First-principles data

crystal & symmetry & system & method & result & experiment \\
\hline
AgAl$_{3}$Ca$_{2}$ & R-3m, No. 166 & - & r²SCAN & density 3.53 g/cm3; ΔE vs. competing phases 13 meV atom⁻¹; cohesive energy 3.32 eV atom⁻¹; electronic density of states at the Fermi level N(E$_{F}$) 0.44 per eV per atom & - \\
CsNaPtP2 & Cmcm & - & r2SCAN+rVV10 & density 5.51 g/cm3; ΔE vs. competing phases 34 meV atom⁻¹; cohesive energy 3.66 eV atom⁻¹ & - \\
AlCsSe$_{3}$Zn & P222$_{1}$, No. 17 & - & r²SCAN & density 4.65 g/cm3; ΔE vs. competing phases 102 meV atom⁻¹; cohesive energy 3.34 eV atom⁻¹ & - \\
Br$_{6}$Cs$_{2}$HgIn & Fm-3m, No. 225 & - & r²SCAN & density 4.91 g/cm3; ΔE vs. competing phases 45 meV atom⁻¹; cohesive energy 2.55 eV atom⁻¹; electronic density of states at the Fermi level N(E$_{F}$) 0.12 per eV per atom & - \\
zincblende MnTe & - & - & r2SCAN+rVV10 & density 4.91 g/cm3; cohesive energy 3.52 eV atom⁻¹ & MnTe (P63/mmc): cohesive energy = 585 kJ/mol, or 3.03 eV per atom (heats of formation); MnTe (hexagonal, P63/mmc): density = 6 g/cm³ (298 K) \\
SiP2O7 & P63/m & - & r2SCAN+rVV10 & density 2.93 g/cm3; ΔE vs. competing phases 12 meV atom⁻¹; cohesive energy 5.73 eV atom⁻¹ & SiP2O7 (AIII, monoclinic, P21/c): density = 3.046 g/cm³ (single crystal, X-ray density, X-ray diffraction) \\
perovskite CdVO3 & Pnma & - & r²SCAN & density 6.65 g/cm3; ΔE vs. competing phases 44 meV atom⁻¹; cohesive energy 4.94 eV atom⁻¹; electronic density of states at the Fermi level N(E$_{F}$) 0.26 per eV per atom & - \\
BaNa$_{4}$Te$_{2}$ & P2$_{1}$/m, No. 11 & - & r2SCAN+rVV10 & density 3.11 g/cm3; ΔE vs. competing phases 35 meV atom⁻¹; cohesive energy 2.72 eV atom⁻¹; electronic density of states at the Fermi level N(E$_{F}$) 0.15 per eV per atom & - \\
Ir$_{7}$Tc & Fm-3m, No. 225 & - & r²SCAN & density 21.14 g/cm3; ΔE vs. competing phases 38 meV atom⁻¹; cohesive energy 7.09 eV atom⁻¹; electronic density of states at the Fermi level N(E$_{F}$) 0.91 per eV per atom & - \\
CdH$_{3}$I$_{2}$N & Cm, No. 8 & - & optB86b-vdW & density 4.40 g/cm3; ΔE vs. competing phases -12 meV atom⁻¹ & - \\
In$_{2}$Zr & I4$_{1}$/amd, No. 141 & spin-restricted & GGA-PBE & density 7.88 g/cm3; cohesive energy 3.89 eV atom⁻¹; electronic density of states at the Fermi level N(E$_{F}$) 0.39 per eV per atom & - \\
As$_{2}$CsPtRb & Cmcm, No. 63 & - & r²SCAN & density 5.80 g/cm3; ΔE vs. competing phases -13 meV atom⁻¹; cohesive energy 3.22 eV atom⁻¹ & - \\
BiLaO$_{8}$Ta$_{2}$ & C2, No. 5 & - & r2SCAN+rVV10 & density 8.73 g/cm3; cohesive energy 6.83 eV atom⁻¹ & - \\
AlGe$_{2}$Ni$_{2}$ & P-3m1, No. 164 & - & r²SCAN & density 6.94 g/cm3; ΔE vs. competing phases 151 meV atom⁻¹; cohesive energy 4.36 eV atom⁻¹; electronic density of states at the Fermi level N(E$_{F}$) 0.56 per eV per atom & - \\
Ca2VBr3Cl3 & P2/m & - & GGA-PBE & density 2.69 g/cm3; ΔE vs. competing phases 27 meV atom⁻¹; cohesive energy 3.79 eV atom⁻¹ & - \\
Cd$_{3}$Co$_{3}$Fe$_{2}$O$_{12}$ & Ia-3d, No. 230 & - & r2SCAN+U & density 5.89 g/cm3; ΔE vs. competing phases 98 meV atom⁻¹ & - \\
O$_{2}$SSb$_{2}$ & Cc, No. 9 & - & r2SCAN+rVV10 & density 4.46 g/cm3; ΔE vs. competing phases 137 meV atom⁻¹; cohesive energy 3.81 eV atom⁻¹ & - \\
CCl$_{3}$F$_{3}$Si & C2/m, No. 12 & - & r2SCAN+rVV10 & density 2.10 g/cm3; ΔE vs. competing phases 336 meV atom⁻¹; cohesive energy 3.98 eV atom⁻¹ & - \\
LuBe2CN & P3m1 & - & r²SCAN & density 7.67 g/cm3; ΔE vs. competing phases 155 meV atom⁻¹; cohesive energy 5.71 eV atom⁻¹ & - \\
Na2AuBi & Cmcm & - & r2SCAN+rVV10 & density 7.19 g/cm3; ΔE vs. competing phases -20 meV atom⁻¹; cohesive energy 2.57 eV atom⁻¹ & - \\
Si$_{5}$V$_{6}$ & Ibam, No. 72 & - & r²SCAN & density 5.21 g/cm3; ΔE vs. competing phases 6 meV atom⁻¹; cohesive energy 5.24 eV atom⁻¹; electronic density of states at the Fermi level N(E$_{F}$) 0.61 per eV per atom & Si5V6 (Ti6Ge5 type, Immm): density = 5.09 g/cm³ \\
BiIS & P4/nmm, No. 129 & - & rev-vdW-DF2 & density 6.17 g/cm3 & BiIS (paraelectric phase I, Pnma): density = 6.75 g/cm³ (X-ray density) \\
Li2W2O7 & Imm2 & - & GGA-PBE & density 2.11 g/cm3; ΔE vs. competing phases 46 meV atom⁻¹; cohesive energy 5.99 eV atom⁻¹ & - \\
Mo$_{2}$Si$_{6}$Ta & I4/mmm, No. 139 & - & r²SCAN & density 7.28 g/cm3; ΔE vs. competing phases 33 meV atom⁻¹; cohesive energy 5.68 eV atom⁻¹; electronic density of states at the Fermi level N(E$_{F}$) 0.18 per eV per atom & - \\